compound	symmetry	system	observed	method	remark	result
LiZrIrSn	P42/mmc	-	-	r2SCAN meta-GGA	-	ρ_calc 9.855 g/cm3; mean nearest-neighbour distance 2.835 Å
TaCoAs	Pnma	-	-	r2SCAN meta-GGA	-	ρ_calc 12.64 g/cm3; E_compound − E_competing phases 64 meV/atom; cohesion energy 5.56 eV per atom; density of states at the Fermi level 0.40 per eV per atom
Ti4CN2	I-4m2	-	-	r2SCAN meta-GGA	-	ρ_calc 4.992 g/cm3; mean nearest-neighbour distance 2.073 Å; unit-cell parameter a 4.236 Å; length of lattice vector c 8.582 Å; Ti-site bond distance averaged over the first neighbor shell 2.114 Å
V3B2	P4/mbm	-	density = 5.75 g/cm³ (tetragonal, theoretical (X-ray) density)	DFT-LDA	-	ρ_calc 6.18 g/cm3; E_compound − E_competing phases -47 meV/atom; density of states at the Fermi level 0.33 per eV per atom
Pt7Pd	Fm-3m	+1.5% equibiaxial strain in (001)	-	r2SCAN meta-GGA	-	ρ_calc 19.86 g/cm3; mean nearest-neighbour distance 2.776 Å; shortest Pt–X distance (X in the first shell) 2.776 Å; longest Pt bond length in the first coordination shell 2.826 Å; perpendicular strain ε_⊥ along the (001) normal -2.162 %
glassy HfO2-Al2O3-La2O3 (molar ratio 67.5:19.9:12.6)	-	-	-	r2SCAN+rVV10	a learned potential made the glass	volumetric mass density 7.272 g/cm3; Young's modulus E 133.029 GPa; average cation CN 5.945; average bond length d_avg 2.132 Å; formation energy per atom (E_form) -3.615 eV per atom
CuRuO5	P2/m	-	-	r2SCAN+rVV10	-	ρ_calc 5.31 g/cm3; E_compound − E_competing phases 43 meV/atom; cohesion energy 4.34 eV per atom
TlBS2	R-3c	-	-	r2SCAN+rVV10	-	ρ_calc 4.84 g/cm3; E_compound − E_competing phases 25 meV/atom; cohesion energy 4.23 eV per atom
KNaNpO3	C2/m	-	-	r2SCAN meta-GGA	-	ρ_calc 6.10 g/cm3; E_compound − E_competing phases -21 meV/atom; cohesion energy 5.12 eV per atom
ReMnIr2	P4/mmm	-	-	r2SCAN meta-GGA	-	ρ_calc 18.31 g/cm3; cohesion energy 6.59 eV per atom; density of states at the Fermi level 0.527 per eV per atom
Ta6Ni16Ge7	Fm-3m	-	-	r2SCAN meta-GGA	-	ρ_calc 11.58 g/cm3; E_compound − E_competing phases -12 meV/atom; cohesion energy 5.52 eV per atom; density of states at the Fermi level 0.62 per eV per atom
Mo7C2	I4/mmm	-	-	r2SCAN meta-GGA	-	ρ_calc 9.44 g/cm3; E_compound − E_competing phases 183 meV/atom; cohesion energy 5.98 eV per atom; density of states at the Fermi level 0.55 per eV per atom
Mg3InN3	R3m	-	-	r2SCAN meta-GGA	-	ρ_calc 4.05 g/cm3; E_compound − E_competing phases 51 meV/atom; cohesion energy 3.76 eV per atom
AgCuAl2O4	P-6m2	-	-	r2SCAN meta-GGA	-	ρ_calc 5.74 g/cm3; E_compound − E_competing phases 27 meV/atom; cohesion energy 5.40 eV per atom
InAlTeO6	P312	-	-	r2SCAN+rVV10	-	ρ_calc 6.15 g/cm3; E_compound − E_competing phases 14 meV/atom; cohesion energy 4.92 eV per atom
Cu2Ni3Se8	C2/m	-	-	GGA-PBEsol	-	ρ_calc 6.71 g/cm3; E_compound − E_competing phases 31 meV/atom; density of states at the Fermi level 0.44 per eV per atom